NaLaAsH (P-6m2)
functional: DFT-PBE
cell volume (Z = 1): 78.12 Å³

Zr3Sn (I-4, #82)
functional: PET-OMat-S (machine-learned potential)
unit cell volume: 755.3 Å³
number of atoms in the cell: 32

Heusler Co2MnSb
functional: DFT (r2SCAN)
unit-cell volume (Z = 4): 213.1 Å³

Li15Cu8As6 (R-3m)
functional: BEEF-vdW
conventional cell volume (hexagonal axes): 1189 Å³
number of atoms in the cell: 87

B2Al4NAs5 (P3m1, #156)
functional: PET-MAD-S 1.6 (machine-learned potential)
unit cell volume (Z = 1): 221.7 Å³

copper(II) stannate (Pmma, #51)
functional: HSE06+D3(BJ)
unit cell volume: 113.3 Å³
number of atoms in the cell: 10
volume per atom: 11.33 Å³

Li2BaAsP (I4mm, #107)
functional: SOGGA11-X
unit cell volume (Z = 2): 208.4 Å³

ordered AgTe0.5S1.5 (Cmc21, #36)
functional: r2SCAN+rVV10
conventional cell volume: 556.8 Å³
number of atoms in the cell: 24

Al2AsSb (P-4m2, #115)
functional: PET-MAD-S 1.6 (machine-learned potential)
unit cell volume: 104.5 Å³
number of formula units Z: 1
volume per atom: 26.13 Å³

Ni2HfAs2 (P-3m1)
functional: DFT (r2SCAN)
conventional cell volume (Z = 1): 78.91 Å³
volume per atom: 15.78 Å³

CsTaCl2F4 (P42/mcm, #132)
functional: DFT (r2SCAN)
cell volume V: 408.8 Å³
number of formula units Z: 2

AgCdInS3 (Cc, #9)
functional: r2SCAN+rVV10
cell volume: 589.9 Å³
number of atoms in the cell: 24

NOClF2 (P21/m, #11)
functional: r2SCAN+D4
unit cell volume: 161.5 Å³
number of atoms in the cell: 10

Cu4Ni2InSn (Imma, #74)
functional: DFT (r2SCAN)
unit-cell volume (32 atoms): 429.8 Å³

Cu3VS3Te (R3m, #160)
functional: DFT (LDA)
cell volume V (hexagonal axes): 463.1 Å³
number of atoms in the cell: 24

ZrTi2 (P-6m2)
functional: DFT (r2SCAN)
unit cell volume (3 atoms): 56.81 Å³

KNaSe2 (P63/mmc)
functional: r2SCAN+rVV10
volume of the conventional unit cell: 237.8 Å³
number of atoms in the cell: 8

BaFeSO6 (P312, #149)
functional: r2SCAN+rVV10
unit cell volume: 111.7 Å³
number of formula units Z: 1

InZr4N3 (P63/mmc, #194)
functional: DFT (r2SCAN)
volume of the unit cell (16 atoms): 235.4 Å³
volume per atom: 14.71 Å³

Ti3Ru5 (Im-3m, #229)
functional: DFT-PBEsol
cell volume V (Z = 2): 224.3 Å³

KYS2 (P-3m1)
functional: DFT (LDA)
volume of the unit cell: 97.46 Å³
number of atoms in the cell: 4

Li2AgAuAs4 (P1, #1)
functional: DFT (r2SCAN)
cell volume V (8 atoms): 164.1 Å³

Hf3Mn5Zn2 (Amm2, #38)
functional: PET-OMat-S (machine-learned potential)
cell volume: 295.7 Å³
number of atoms in the cell: 20

Be2ZnCdSe4 (I-4, #82)
functional: DFT (LDA)
cell volume V: 320.5 Å³
number of formula units Z: 2

Ti2Si (R-3m, #166)
functional: DFT-PBE
unit cell volume (hexagonal axes): 157.0 Å³
number of atoms in the cell: 9

ScBrI2 (C2/m, #12)
functional: r2SCAN+D3(BJ)+SOC
unit cell volume: 563.2 Å³
number of atoms in the cell: 16

Li13Cr3Mn2Si10HF10 (P4mm, #99)
functional: DFT (r2SCAN)
unit-cell volume (39 atoms): 387.7 Å³
volume per atom: 9.940 Å³

ordered Cd0.25Hg0.75SbAs (R3m, #160)
functional: PET-OMat-S (machine-learned potential)
remark: doubtful: it relaxed to a cell whose proportions differ from the given one's by over 8%
unit-cell volume (hexagonal axes, 36 atoms): 1085 Å³

SbAsNb2O8 (P1, #1)
functional: DFT-PBEsol
conventional cell volume (12 atoms): 155.4 Å³

ScNiCu (Cmcm, #63)
functional: r2SCAN+rVV10
unit cell volume (12 atoms): 172.3 Å³

Bi5Si3 (Pm-3m, #221)
functional: DFT (r2SCAN)
unit-cell volume (8 atoms): 222.6 Å³
volume per atom: 27.82 Å³

Ta2PtPd (Cmmm)
functional: hybrid DFT (HSE06)
conventional cell volume: 128.1 Å³
number of formula units Z: 2